DFT results

According to DFT (r2SCAN), W2PtRu in Amm2 has a unit cell volume (Z = 4) of 240.2 Å³.
According to EAM (force field), MoAg2 in Immm has a unit-cell volume of 103.8 Å³, a number of formula units Z of 2 and a volume per atom of 17.31 Å³.
According to DFT (r2SCAN), tetragonal Ti₂AlSb₃ in P4̄m2, #115 has a volume of the conventional unit cell of 122.1 Å³ and a number of formula units Z of 1.
At the BEEF-vdW level, rhombohedral BaRhCu₂ in R3̄m, #166 shows a volume of the unit cell (hexagonal axes) of 270.5 Å³ and a number of formula units Z of 3.
According to DFT (r2SCAN), tetragonal FeAl₂Ge in I4mm, #107 has a unit cell volume (Z = 4) of 267.2 Å³ and a volume per atom of 16.70 Å³.
At the PBE+D3(BJ) level, monoclinic NbW₃S₃Se₅ in Cm, #8 shows a conventional cell volume (24 atoms) of 461.7 Å³.
At the DFT (r2SCAN) level, monoclinic Re₃BeAlSi₄ in Cm, #8 shows a unit cell volume (18 atoms) of 228.2 Å³.
At the DFT (PBE) level, tetragonal LaZn₂SnAs in P4/nmm, #129 shows a volume of the conventional unit cell (10 atoms) of 226.5 Å³.
According to r2SCAN+rVV10, monoclinic Li₂HgSiSe₄ in P2₁, #4 has a conventional cell volume (Z = 2) of 383.5 Å³ and a volume per atom of 23.97 Å³.
According to Stillinger-Weber (force field), trigonal HgCd₃S₃Se in P3m1, #156 has a unit cell volume of 204.8 Å³ and a number of atoms in the cell of 8.
At the DFT-LDA level, orthorhombic tridymite (SiO₂) in C222₁, #20 shows a cell volume (24 atoms) of 311.2 Å³.
According to rVV10, Ge2SeTe in R3m has a unit cell volume (hexagonal axes) of 340.2 Å³ and a number of formula units Z of 3.
At the r2SCAN+rVV10 level, cubic Zn₂InCl₅ in Fd3̄m, #227 shows a cell volume V of 3468 Å³, a number of atoms in the cell of 128 and a volume per atom of 27.09 Å³.
At the DFT (PBEsol) level, monoclinic MoP₂ in C2/m, #12 shows a unit cell volume of 171.5 Å³, a number of atoms in the cell of 12 and a volume per atom of 14.29 Å³.
According to DFT (PBE), monoclinic RbLaMn₄As₄ in C2/m, #12 has a cell volume V (Z = 2) of 428.0 Å³ and a volume per atom of 21.40 Å³.
At the HSE06+D3 level, trigonal BiSb₂Te₃ in P3̄m1, #164 shows a unit-cell volume (Z = 2) of 370.7 Å³.
According to MACE-MPA-0 (machine-learned potential), trigonal HfNb₅CN₅ in P3m1, #156 has a volume of the unit cell of 134.5 Å³, a number of formula units Z of 1 and a volume per atom of 11.21 Å³.
According to DFT (PBEsol), LiCo4PBi2 in P4/mmm has a volume of the unit cell of 151.3 Å³, a number of formula units Z of 1 and a volume per atom of 18.91 Å³.
According to optB88-vdW, tetragonal ordered YTe₀.₅Se₀.₅ in P4mm, #99 has a cell volume V (4 atoms) of 107.8 Å³ and a volume per atom of 26.96 Å³.
At the DFT (r2SCAN) level, anatase IrO₂ shows a volume of the unit cell (Z = 4) of 144.6 Å³ and a volume per atom of 12.05 Å³.
At the DFT (r2SCAN) level, AgBi2As in P4mm shows a cell volume (Z = 1) of 106.0 Å³.
At the DFT (r2SCAN) level, orthorhombic RuRh₅ in Cmmm, #65 shows a volume of the unit cell of 164.2 Å³ and a number of atoms in the cell of 12.
According to r2SCAN+rVV10, NaCl-type CrAs has a volume of the conventional unit cell of 134.7 Å³ and a number of formula units Z of 4.
At the DFT (r2SCAN) level, IrAuSn2 in P-3m1 shows a volume of the conventional unit cell of 83.84 Å³ and a number of atoms in the cell of 4.
At the DFT (PBEsol) level, rhombohedral ScGaAl₂O₆ in R3, #146 shows a cell volume V (hexagonal axes) of 284.3 Å³ and a number of atoms in the cell of 30.
At the DFT (r2SCAN) level, orthorhombic Zr₅Al₃ in Fmmm, #69 shows a unit cell volume of 647.9 Å³ and a number of formula units Z of 4.
According to SevenNet-0 (machine-learned potential), T1-phase NaNbO₃ has a cell volume (40 atoms) of 494.4 Å³.
According to PET-OMat-S+D3(BJ) (machine-learned potential), monoclinic AlSe₂ in C2/m, #12 has a unit cell volume (12 atoms) of 265.0 Å³.
According to EAM (force field), monoclinic Ag₃Cu₂ in C2/m, #12 has a unit cell volume of 153.9 Å³, a number of atoms in the cell of 10 and a volume per atom of 15.39 Å³.
According to DFT (PBEsol), WCoGe2Si2 in P4/mmm has a cell volume V of 80.28 Å³ and a number of formula units Z of 1.
At the rev-vdW-DF2 level, trigonal NbSeS in P3m1, #156 shows a unit cell volume (Z = 4) of 242.9 Å³ and a volume per atom of 20.24 Å³.
At the AM05 level, Ta2TiSiC4 in P3m1 shows a unit cell volume (Z = 1) of 101.4 Å³ and a volume per atom of 12.68 Å³.